Calculated properties

[r²SCAN+U] Fe₅O₁₂Ti₃ (space group P1, no. 1): energy above the ground-state hull = 28 meV atom⁻¹, crystal density = 4.89 g/cc